Calculated properties

We ran r2SCAN meta-GGA on KLa2TaO6 (potassium lanthanum tantalum oxide) (C2/m) and found that its electrons per atom (filled shells, Ta 5d) is 2.4, its band centre from the valence band top (filled shells, Ta 5d) is -3.06 eV, its electrons per atom (filled shells, O 2p) is 4.8 and its band centre from the valence band top (filled shells, O 2p) is -1.63 eV. We ran HSE06 hybrid DFT on Cs1 F3 Mn1 O3 P1 (P21) and found that its computed least direct gap is 3.89 eV. When Sc2Co3Si (scandium cobalt silicide) (R-3m) is calculated with r2SCAN + SOC, the orbital moments (spins along c, Co) is 0.054 μB and the orbital moments (spins along a, Co) is 0.055 μB. We ran r2SCAN meta-GGA on O3 S1 Zn4 (I-42m) and found that its largest shear thickness coupling k2 is 7.6 %, its largest clamped film e31f is 0.68 C/m² and its largest harvesting figure is 5.2 GPa.